GGA-PBE run on dolomite calcium magnesium carbonate (R-3, rhombohedral) finished: unit cell volume (hexagonal axes) = 330.9 Å³, number of atoms in the cell = 30, volume per atom = 11.03 Å³
SOGGA run on orthorhombic In4AlAs2Bi3 (Imm2, orthorhombic) finished: unit cell volume = 643.3 Å³, number of formula units Z = 2
GGA-PBEsol run on BaBi2O6 (P-31m) finished: unit cell volume = 155.8 Å³, number of formula units Z = 1
GGA-PBEsol run on Ba2GaTe4 (P21/m) finished: unit cell volume (14 atoms) = 493.0 Å³, volume per atom = 35.21 Å³
N12 run on tetragonal GaTa2 (I4/mmm, tetragonal) finished: unit cell volume (6 atoms) = 100.6 Å³
GGA-PBEsol run on PdAuSi4 (P4/mmm) finished: unit cell volume = 101.5 Å³, number of formula units Z = 1
SCAN+rVV10 run on tetragonal Hg2ZrSb (I-4m2, tetragonal) finished: unit cell volume (8 atoms) = 174.4 Å³
r²SCAN run on orthorhombic CoTi3 (Immm, orthorhombic) finished: unit cell volume = 118.2 Å³, number of atoms in the cell = 8
CHGNet 0.3.0 (machine-learned potential) run on cubic tin monoxide (P2_13, cubic) finished: unit cell volume = 151.1 Å³, number of atoms in the cell = 8
GGA-PBEsol run on orthorhombic PdK2O2 (Cmc2_1, orthorhombic) finished: unit cell volume (20 atoms) = 326.7 Å³
r²SCAN run on orthorhombic Hf2Co4Si3Ge (Amm2, orthorhombic) finished: unit cell volume = 266.7 Å³, number of formula units Z = 2, volume per atom = 13.34 Å³
r2SCAN+U run on rhombohedral CoCuF3 (R-3c, rhombohedral) finished: unit cell volume (hexagonal axes, Z = 6) = 345.3 Å³